Formula, Space group, System, Method, Remark, Result
Rb2CaCd2S4, "C2/m, #12", -, r2SCAN+rVV10 shifted to the HSE06 gap, -, onset of direct absorption at 1 per μm 3.02 eV; calculated onset above band gap 0.19 eV; onset of direct absorption at 10 per μm 4.20 eV; direct absorption at 589 nm 0.00 per μm; efficiency of an ideal solar cell 0.5 μm thick by direct absorption 4.8 %
wurtzite beryllium selenide, -, p-type carriers, HSE06 + spin-orbit coupling, -, Seebeck coefficient at 600 K (doping 1e+18 per cm³) 552 μV/K; Seebeck coefficient at 600 K (doping 1e+19 per cm³) 358 μV/K; Seebeck coefficient at 600 K (doping 1e+20 per cm³) 186 μV/K; Seebeck coefficient at 600 K (doping 1e+21 per cm³) 65 μV/K
a-Ag11Sb33Te17S39 (at.%), -, -, r2SCAN+rVV10, a learned potential made the glass, harmonic heat capacity (100 K) 0.204 J/(g K); harmonic heat capacity (150 K) 0.240 J/(g K); harmonic heat capacity (200 K) 0.258 J/(g K); harmonic heat capacity (250 K) 0.268 J/(g K); harmonic heat capacity (300 K) 0.274 J/(g K); harmonic heat capacity (400 K) 0.281 J/(g K)
Cu2HgSiSe2Te2, "Fmm2, #42", -, DFT-LDA, -, density of states within about 0.4 eV of the Fermi level 0.174 states/eV per atom
Fe2SnSb2, "C2/c, #15", -, DFT (r2SCAN), -, mean spins with what they induce (Fe) 2.22 μB
Ti2CuAl4, "R-3m, #166", -, SevenNet-0 (machine-learned potential), doubtful: it relaxed to a cell whose proportions differ from the given one's by over 8%, elastic constant C11 145.4 GPa; elastic constant C12 95.85 GPa; elastic constant C13 74.97 GPa; elastic constant C33 199.3 GPa; elastic constant C44 17.36 GPa
BaLaHf2O5, "P4/mmm, #123", -, DFT (r2SCAN), -, calculated band gap 0.00 eV
"a-Al2O3–SiO2–MgO (33.3 mol% Al2O3, 52 mol% SiO2, 14.7 mol% MgO)", -, -, r2SCAN+rVV10, a learned potential made the glass, density 2.80 g/cm³